Task: estimate the anisotropic Eliashberg theory in r2SCAN result for hexagonal B1 Si2 Ti6 (space group P-62m).
Answer: anisotropic Eliashberg Tc (r2SCAN, with any spin-orbit correction) 0.0 K

Task: estimate the r2SCAN+rVV10 result for C13H12N2O5 (space group P-1).
Answer: atomic volume 9 Å^3/atom

Q: What does r2SCAN give for rhombohedral C3 N1 Ti4 (space group R-3m)?
A: The Ti 3d contribution to N(EF) in states per eV per Ti atom is 0.27, the C 2p contribution to N(EF) in states per eV per C atom is 0.083 and the N 2p contribution to N(EF) in states per eV per N atom is 0.074.

Q: What does r2SCAN+rVV10 give for tetragonal Ag1 Ba4 Zn1 (space group P4/mmm)?
A: The interband ε2 at 0.5 eV is 30, the interband ε2 at 0.75 eV is 27, the interband ε2 at 1 eV is 26, the interband ε2 at 1.25 eV is 23, the interband ε2 at 1.5 eV is 16 and the interband ε2 at 2 eV is 8.2.

Q: What does r2SCAN give for tetragonal Al2 Nb1 Ta2 (space group P4/mbm)?
A: The CIELAB lightness is 75, the colour parameter a* is -1, the color parameter b* is 0.00 and the C* value in CIELAB color space is 2.

Task: estimate the rev-vdW-DF2 result for monoclinic Br1 Cl2 Sc1 (space group C2/m).
Answer: arithmetic mean of the Voigt and Reuss shear moduli 8.90 GPa, Hill-averaged Young's modulus 22.79 GPa and Poisson's ratio (Hill) 0.280

Task: estimate the r2SCAN+rVV10 result for hexagonal Br1 Ce1 I1 (space group P63/mmc).
Answer: mean net atomic charge of Ce from Bader analysis 1.43 e, mean net atomic charge of I from Bader analysis -0.71 e and mean net atomic charge of Br from Bader analysis -0.72 e

Task: estimate the r2SCAN result for rhombohedral As3 Ga2 In2 P1 (space group R3m) ((10-10) plane strained biaxially by +3%, remaining dimensions unchanged).
Answer: nearest-neighbor distance averaged over all atoms 2.534 angstrom, smallest first-neighbour distance of indium 2.615 angstrom and longest In bond length in the first coordination shell 2.712 angstrom

Task: estimate the r2SCAN+rVV10 result for monoclinic Pt1 Sn1 Te4 (space group C2/m).
Answer: formation enthalpy -0.3 eV per atom

Q: What does r2SCAN+rVV10 shifted to the HSE06 gap give for monoclinic Ac1 Ce2 Cs3 Se6 (space group C2/m)?
A: The direct absorption edge (α = 1 μm⁻¹) is 3.24 eV, the calculated offset of the absorption onset above the band gap is 0.23 eV, the direct absorption edge (α = 10 μm⁻¹) is 4.98 eV, the direct absorption coefficient at 589 nm is 0.00 per μm and the ideal solar cell efficiency for a 0.5 μm thick absorber with direct absorption only is 1.3 %.

Q: What does r2SCAN+rVV10 give for monoclinic Ir1 Ni3 Te8 (space group C2/m) (remark: metallic, and in good metals electrons carry most of the heat)?
A: The Pugh's ratio B/G is 1.88, the speed of sound (longitudinal) is 3.30 km/s, the transverse sound velocity is 1.84 km/s, the average sound velocity is 2.05 km/s, the θD is 214 K and the minimum lattice thermal conductivity κ_min is 0.48 W/(m·K).

Task: estimate the r2SCAN result for orthorhombic Br3 Cl2 Nb1 Rb2 Se1 (space group Fmm2).
Answer: atomic volume 32 Å^3/atom

Q: What does PBEsol+DMFT give for WRh2 (space group Cmcm)?
A: The largest paramagnetic-state d-shell local moment at long times is 0.074 μB, the maximum short-time (τ = 0) d-shell moment is 1.272 μB and the quasiparticle mass enhancement 1/Z is 1.094.

Task: estimate the r2SCANh result for wollastonite-type calcium metagermanate.
Answer: calculated direct gap Eg^dir 5.36 eV, mass per unit volume 3.71 g/cm³ and signed distance to the hull of all other phases (positive above) 10 meV/atom
Experimentally, it has a density of 3.75 g/cm³ (wollastonite type).

Q: What does r2SCAN give for hexagonal Sc5 Sn3 Zn1 (space group P63/mcm)?
A: The ρ × λ (worst axis) is 35.2 ×10⁻¹⁶ Ω m².

Q: What does r2SCAN give for full-Heusler MnCo2Al ((111) plane strained biaxially by +2.4%, remaining dimensions unchanged) (remark: without LO-TO splitting)?
A: The highest-frequency Γ mode without LO–TO splitting is 348 cm⁻¹.

Task: estimate the r2SCAN+rVV10 result for the Na (100) (Im-3m)/Ba2ZrO4 (001) (I4/mmm) interface.
Answer: minimum atom–atom distance between film and substrate 2.32 angstrom and interface dipole barrier 1.65 eV

Task: estimate the r2SCAN with HSE06 band edges result for W on Sb's site in Sr3Al3Ge2SbO14 (space group P321).
Answer: (0/-) defect level above the top of the valence band 5.09 eV

Task: estimate the PBEsol+SOC result for tetragonal Pd6 Sb1 Sc1 (space group P4/mmm).
Answer: plasma frequency ωp 3.0 eV, root mean square electron velocity on the Fermi surface 0.45 ×10⁶ m/s, spin-summed density of states at the Fermi energy 0.27 per eV per atom, dimensionless electron–phonon coupling (EPC) strength λ 0.22, transport EPC parameter 0.21 and median phonon energy weighted by α_tr²F(ω)/ω 12 meV

Q: What does r2SCAN give for tetragonal Cr1 Ge1 Li1 O4 (space group P4122)?
A: The mass per unit volume is 4.71 g/cm³, the signed distance to the hull of all other phases (positive above) is -36 meV/atom and the atomization energy per atom is 5.11 eV per atom.
In experiments on Cr1 Ge1 Li1 O4 (spinel, Fd-3m), the density is 4.72 g/cm³ (X-ray density).

Q: What does r2SCAN give for cubic GeP2 (germanium diphosphide) (space group Pa-3)?
A: The nearest-neighbour P–P distance is 2.12 angstrom and the nearest-neighbour Ge–P distance is 2.52 angstrom.

Q: What does r2SCAN give for tetragonal Ge4 Ir3 La2 Rh1 (space group P-4m2) (remark: metallic, and in good metals electrons carry most of the heat)?
A: The Pugh's ratio B/G is 2.85, the speed of sound (longitudinal) is 4.56 km/s, the transverse sound velocity is 2.23 km/s, the average sound velocity is 2.50 km/s, the θD is 281 K and the minimum lattice thermal conductivity κ_min is 0.71 W/(m·K).

Q: What does r2SCAN give for SrCuSn6 (space group P4/mmm)?
A: The ρ × λ (worst axis) is 18.3 ×10⁻¹⁶ Ω m².

Task: estimate the r2SCAN+DMFT at 600 K, paramagnetic result for tetragonal Cr1 O7 V2 (space group I-4m2) (double counting: following, bands: r2scan, kelvin: 600).
Answer: energy gap from paramagnetic DMFT 0.0 eV, long-time local moment from DMFT 1.86 μB and DMFT local moment μ_loc (instantaneous) 2.33 μB